Computed values

r2SCAN gives orthorhombic Ti11Ni4Zn9 [Cmmm] a magnetisation of 0.20 T and a spin polarisation at Fermi level of 5 %.
MS-B86bl gives hexagonal SrCo2Al3 [P6/mmm] (remark: doubtful) a density of states within about 0.2 eV of the Fermi level of 0.660 states/eV per atom.